Computed values

DD-RSH-CAM predicts that TlInSeCl6 (space group I-4) (-2.4% uniaxial strain along [001], other dimensions held) has a calculated band gap of 3.34 eV.
N12-SX predicts that Na4RaP2 (space group R-3m) (-2% uniaxial strain along [1-100]) has a calculated band gap of 1.40 eV.
DFT-HSE06 predicts that Zr$_2$NiGeSi (space group No. 12) has a calculated band gap of 0.00 eV.
DFT-r2SCAN predicts that CaCd$_2$ZnO$_4$ (space group No. 10) has a calculated band gap of 1.20 eV.
In experiments on MnO2 (P42/mnm), the band gap is 0.25 eV (pyrolusite). r²SCAN+U predicts that pyrolusite (MnO$_2$) has a calculated band gap of 0.72 eV.
Experimentally, Sb (amorphous) has a band gap of 0.1 eV. r²SCAN+rVV10 predicts that Sb (space group No. 221) has a calculated band gap of 0.00 eV.
DFT-HSE06 gives In$_2$Al$_2$AsBi$_3$ (space group No. 156) (with the lattice vectors of In$_2$Al$_2$AsSb$_3$) a calculated band gap of 0.00 eV.
DFT-HSE06 gives the (001) surface of Au3InSb2 (space group I4/mmm) (8.6 Å film) a calculated band gap of 0.00 eV.